First-principles data

DFT (PBEsol) gives Ni3Pd5Te (space group No. 12) a cell volume V of 510.8 Å³, a number of formula units Z of 4 and a volume per atom of 14.19 Å³.